Simulation summary

formula & space group & functional & result \\
\hline
ZrCo3Al2 & P4/mmm, #123 & PET-OMat-S (machine-learned potential) & unit cell volume 78.49 Å³; number of formula units Z 1 \\
Cs4ZnCd3As4 & I-42m & PET-OMAD-S (machine-learned potential) & unit cell volume 713.7 Å³; number of formula units Z 2 \\
W4PdGaS8 & F-43m, #216 & PET-OMat-S (machine-learned potential) & unit cell volume (Z = 4) 1041 Å³ \\
ScRu3Sn2 & P-3m1, #164 & r2SCAN & unit cell volume 195.0 Å³; number of atoms in the cell 12 \\
V4WC4P & R-3m & optB86b-vdW & unit cell volume (hexagonal axes, Z = 3) 305.8 Å³; volume per atom 10.19 Å³ \\
PdRuSi & P-62m & PET-OMat-S (machine-learned potential) & unit cell volume 127.5 Å³; number of atoms in the cell 9; volume per atom 14.16 Å³ \\
NdBe13 & Fm-3c, #226 & r2SCAN & unit cell volume (112 atoms) 1096 Å³ \\
Ca2MgAl3 & R-3m & AM05 & unit cell volume (hexagonal axes) 402.0 Å³; number of formula units Z 3 \\